Calculations on a missing oxygen atom in orthorhombic As₂O₅ (Wyckoff 4a, (x, y, z) = (0.1, 0.32, 0.54), μ_i fixed by the compound's decomposition products) with r2SCAN with HSE06 band edges yield an E_form at the VBM (q = +2) of -2.93 eV, an E_form at the VBM (q = +1) of -0.41 eV, an E_form at the VBM (q = 0) of 2.15 eV, an E_form at the VBM (q = -1) of 5.38 eV and an E_form at the VBM (q = -2) of 8.91 eV.
With r2SCAN with HSE06 band edges, we obtain for chlorine replacing oxygen in Li₄WO₅ (P1̄, #2) (2i, frac. coords. 0.28 0.01 0.25, growth conditions minimizing the defect's E_form) (remark: further charges may be stable) an E_form at the VBM (q = +1) of -1.71 eV, an E_form at the VBM (q = 0) of 2.20 eV and an E_form at the VBM (q = -1) of 6.81 eV.